DFT results

Calculations on calcium silver silicide (CaAgSi3) (space group I4mm, no. 107) with PBEsol yield a unit cell volume (10 atoms) of 183.5 Å³.

Calculations on zinc telluride with PET-OMAD-S (machine-learned potential) yield a unit cell volume of 224.1 Å³ and a number of atoms in the cell of 8.

With PBE, we obtain for delafossite RhAgO2 (space group R-3m, no. 166) a unit cell volume (hexagonal axes, 12 atoms) of 157.5 Å³.

Calculations on Cd4STe3 (space group P3m1, no. 156) with r²SCAN+D3(BJ) yield a unit cell volume of 256.6 Å³, a number of formula units Z of 1 and a volume per atom of 32.07 Å³.

Calculations on intermetallic Y2PdSn (space group Amm2, no. 38) with LDA yield a unit cell volume of 189.0 Å³ and a number of formula units Z of 2.

With r²SCAN+rVV10, we obtain for Ca2HgO2Cl2 (space group C2/m) a unit cell volume of 284.8 Å³ and a number of formula units Z of 2.

Calculations on BiGeRuO7 (space group Cmc2_1, no. 36) with r²SCAN+rVV10 yield a unit cell volume (40 atoms) of 528.0 Å³.

With PET-OMAD-S (machine-learned potential), we obtain for gallium nitride (space group Cmc2_1, no. 36) a unit cell volume (8 atoms) of 91.05 Å³ and a volume per atom of 11.38 Å³.

Calculations on Ca2CrF6 (space group P21/c) with r²SCAN+U yield a unit cell volume of 293.0 Å³ and a number of atoms in the cell of 18.

Calculations on Nb2CuCS2 (space group P3m1) with HSE12s yield a unit cell volume of 87.52 Å³, a number of formula units Z of 1 and a volume per atom of 14.59 Å³.

Calculations on hafnium niobium tantalum nitride (HfNb2TaN4) (space group P3m1, no. 156) with MS0 yield a unit cell volume (8 atoms) of 85.96 Å³.

With PBEsol, we obtain for GeSiS2O2 (space group C2, no. 5) a unit cell volume of 228.6 Å³ and a number of atoms in the cell of 12.